Calculated properties

compound; space group; functional; result
orthorhombic SiAs2; Pbam; vdW-DF-cx; "volume of the conventional unit cell (Z = 8) 536.9 Å³; volume per atom 22.37 Å³"
orthorhombic In₃BiO₇; Cmcm, No. 63; r2SCAN; "unit cell volume 561.2 Å³; number of atoms in the cell 44"
monoclinic RbNi₃O₆; C2/m, No. 12; r2SCAN; volume of the conventional unit cell (20 atoms) 276.2 Å³
monoclinic PdAuSe₄; P2/m, No. 10; r2SCAN; "volume of the conventional unit cell 136.0 Å³; number of atoms in the cell 6"
rhombohedral YCu; R3̄m, No. 166; PBE; cell volume (hexagonal axes, Z = 3) 126.5 Å³
Ba3Ti2O7; Fmm2; r2SCAN; "unit cell volume 691.2 Å³; number of atoms in the cell 48"
monoclinic MoPt₃Ni; C2/c, No. 15; PBEsol; unit cell volume (20 atoms) 282.2 Å³
orthorhombic Sc₅Rh₂; Ibam, No. 72; r2SCAN; conventional cell volume (Z = 4) 563.9 Å³
Cs4KLiGa2F12; R-3m; r2SCAN; "cell volume (hexagonal axes) 1054 Å³; number of formula units Z 3"
tetragonal Cs₂AuInBr₆; I4/mmm, No. 139; PBE; "volume of the conventional unit cell (Z = 2) 759.9 Å³; volume per atom 37.99 Å³"
triclinic BeAl₂Te₃Se; P1, No. 1; LDA; "unit-cell volume 182.1 Å³; number of atoms in the cell 7"
beta-magnesium silicide; -; r2SCAN; cell volume V (Z = 4) 255.0 Å³